| compound | symmetry | functional | unit cell volume [Å³] | number of formula units Z | volume per atom [Å³] |
|---|---|---|---|---|---|
| V₁₀InGa | C2/m, No. 12 | PET-OMAD-S (machine-learned potential) | 327.3 | 2 | 13.64 |